Simulation summary

| Compound | Space group | Theory | Result |
|---|---|---|---|
| ordered BiTe₀.₅S₂.₅ | Cmcm | r2SCAN+rVV10 | volume of the unit cell 974.1 Å³; number of atoms in the cell 32 |
| Cd2 Mg2 Se5 Zn1 | Imm2 | PBEsol | cell volume V (20 atoms) 522.0 Å³ |
| Ga2 Nb3 | P4/mbm | PET-OMat-S (machine-learned potential) | cell volume V 170.6 Å³; number of atoms in the cell 10 |
| Li6NiSc2O7 | P-1 | r2SCAN+rVV10 | cell volume (Z = 1) 161.9 Å³ |